DFT results

compound & space group & theory & remark & magnetic moment [μB/formula unit] \\
\hline
half-Heusler GdPdBi & - & optB88-vdW & in its own antiferromagnetic order & 0.00 \\
WAl3B8 & R-3m & r2SCAN & - & 0.00 \\
Ra2InO3Cl & P4/nmm & r2SCAN & - & 0.00 \\
Fe4WTeO12 & Cmmm & PBEsol & another spin order may be lower & 4.69 \\
Ag8Zn16InGa7S32 & I-42m & r2SCANh & - & 0.00 \\
BaPt3Be2 & P6/mmm & r2SCAN & - & 0.00 \\
HfCo2Ga & Fm-3m & r2SCAN & other calculations of this phase find no net moment & 1.03 \\
Zr2NbCdB4 & P-6m2 & r2SCAN & - & 0.00 \\
Ce2Ni7Al3 & Cmmm & r2SCAN & - & 0.00 \\
ZrFePb2O6 & Fm-3m & TM & another spin order may be lower & 2.0 \\
TlY3O6 & R-3 & HSE06 & - & 0.00 \\
Sc2CN & R-3m & r2SCAN & the magnetic order is undecided & 0.33 \\